## MoSe2 doped to 10^20.6 cm⁻³ with niobium and grown at 1100 °C with the anion chemical potential a fraction 0.8 of the way from the anion-poor to the anion-rich limit
Our DFT code (r2SCAN) results
remark: in holes, at the solubility limit
log10 of the doping limit in cm⁻³: 21.01

## SnO doped to 10^19.1 cm⁻³ with sodium and grown at 700 °C with the anion chemical potential a fraction 1 of the way from the anion-poor to the anion-rich limit
VASP (PBEsol with hybrid band edges) results
remark: in holes, at the solubility limit
log10 of the doping limit in cm⁻³: 19.21

## Ge, doped with 10^19.75 cm⁻³ Al, grown at 900 °C with 10^−1.5 bar of hydrogen, annealed at 725 °C
Our DFT code (r2SCAN) results
remark: in holes, at the solubility limit
log10 of the doping limit in cm⁻³: 20.84

## SnS–10% SnSe solid solution with 10^18.5 cm⁻³ Na doping, grown at 300 °C (anion share 0.85)
HSE (33% exact exchange) defect energies in mass action results
remark: in holes, at the solubility limit
log10 of the doping limit in cm⁻³: 19.04

## GaSb, doped with 10^20.15 cm⁻³ Zn, grown at 700 °C with anion share 0.75
VASP (PBEsol) results
remark: in holes, at the solubility limit
log10 of the doping limit in cm⁻³: 20.75

## solid solution of 30 mol% MoS2 in WS2, Ta-doped at a level of 10^20.7 cm⁻³, grown under hydrogen (10^−2 bar, 1100 °C, anion share 0.75) and thermally annealed at 500 °C
VASP (PBEsol with hybrid band edges) results
remark: hydrogen from H2 or its compound with the anion, whichever gives it the lower chemical potential; in holes, at the solubility limit
log10 of the doping limit in cm⁻³: 20.58

## BP doped to 10^20.1 cm⁻³ with silicon and grown at 1100 °C with the anion chemical potential a fraction 0 of the way from the anion-poor to the anion-rich limit
Our DFT code (r2SCAN) results
remark: in holes, at the solubility limit
log10 of the doping limit in cm⁻³: 19.48

## AlGaN with 33% Al content doped with 10^19.5 cm⁻³ of silicon and grown at 900 °C under Δμ(N) = −1 eV
Our DFT code (r2SCAN, Freysoldt) results
remark: the most electrons that any dose of the donor gives
log10 of the doping limit in cm⁻³: 19.78

## GaSb, doped with 10^20.1 cm⁻³ Be, grown at 700 °C with anion share 0.9 and 10^−1 bar of hydrogen, annealed at 400 °C
VASP (PBEsol) results
remark: in holes, at the solubility limit
log10 of the doping limit in cm⁻³: 20.53

## 10^15.4 cm⁻³ Zn-doped Si–30 at.% Ge grown at a temperature of 700 °C
Our DFT code (r2SCAN) results
remark: in holes, at the solubility limit
log10 of the doping limit in cm⁻³: 15.78

## SnSe doped to 10^17 cm⁻³ with sodium and grown at 490 °C with the anion chemical potential a fraction 1 of the way from the anion-poor to the anion-rich limit
HSE (33% exact exchange) defect energies in mass action results
remark: in holes, at the solubility limit
log10 of the doping limit in cm⁻³: 19.59

## GaP, doped with 10^16.72 cm⁻³ Zn, grown at 1000 °C with anion share 0.48
VASP (PBEsol with hybrid band edges) results
remark: in holes, at the solubility limit
log10 of the doping limit in cm⁻³: 19.44

## ZnTe–15% CdTe solid solution with 10^19.35 cm⁻³ P doping, grown at 1000 °C (anion share 0)
Our DFT code (r2SCAN) results
remark: in holes, at the solubility limit
log10 of the doping limit in cm⁻³: 20.29

## GaAs doped to 10^20.46 cm⁻³ with beryllium and grown at 900 °C with the anion chemical potential a fraction 0.72 of the way from the anion-poor to the anion-rich limit
VASP (PBEsol) results
remark: in holes, at the solubility limit
log10 of the doping limit in cm⁻³: 20.88

## SnSe–35% SnS solid solution with 10^19.86 cm⁻³ Na doping, grown at 510 °C (anion share 1)
VASP (PBEsol with hybrid band edges) results
remark: in holes, at the solubility limit
log10 of the doping limit in cm⁻³: 20.14

## SnS doped to 10^19.7 cm⁻³ with sodium and grown at 400 °C with the anion chemical potential a fraction 1 of the way from the anion-poor to the anion-rich limit
VASP (PBEsol with hybrid band edges) results
remark: in holes, at the solubility limit
log10 of the doping limit in cm⁻³: 20.00

## ZnTe, doped with 10^17.5 cm⁻³ As, grown at 920 °C with anion share 0.38
VASP (PBEsol with hybrid band edges) results
remark: in holes, at the solubility limit
log10 of the doping limit in cm⁻³: 19.26

## germanium containing 10^20.35 gallium atoms per cm³ as grown in a 10^−3.5 bar hydrogen ambient at 900 °C
VASP (PBEsol with hybrid band edges) results
remark: in holes, at the solubility limit
log10 of the doping limit in cm⁻³: 20.67

## GaSe doped to 10^17.5 cm⁻³ with magnesium and grown at 700 °C with the anion chemical potential a fraction 1 of the way from the anion-poor to the anion-rich limit
VASP (PBEsol with hybrid band edges) results
remark: in holes, at the solubility limit
log10 of the doping limit in cm⁻³: 15.43

## InSe doped to 10^17.45 cm⁻³ with phosphorus and grown at 650 °C with the anion chemical potential a fraction 1 of the way from the anion-poor to the anion-rich limit
Our DFT code (r2SCAN) results
remark: in holes, at the solubility limit
log10 of the doping limit in cm⁻³: 16.83

## niobium-doped WSe2 with a dopant concentration of 10^17.1 cm⁻³, annealed at 425 °C after growth at 1000 °C, an anion share of 0.3 and a hydrogen partial pressure of 10^−3.5 bar
Our DFT code (r2SCAN) results
remark: in holes, at the solubility limit
log10 of the doping limit in cm⁻³: 21.02

## scandium-doped 4H-SiC with a doping concentration of 10^17 cm⁻³, grown at 1700 °C and anion share 1
VASP (PBEsol) results
remark: in holes, at the solubility limit
log10 of the doping limit in cm⁻³: 15.20

## BP doped to 10^18.2 cm⁻³ with beryllium and grown at 1100 °C with the anion chemical potential a fraction 0.45 of the way from the anion-poor to the anion-rich limit
HSE (25% exact exchange, 33% in cubic BN) defect energies in mass action results
remark: in holes, at the solubility limit
log10 of the doping limit in cm⁻³: 18.55

## silicon grown at 1200 °C under a hydrogen partial pressure of 10^−3 bar with gallium and tin concentrations of 10^20.4 and 10^20 cm⁻³ respectively
Our DFT code (r2SCAN) results
remark: in holes, at the solubility limit
log10 of the doping limit in cm⁻³: 20.51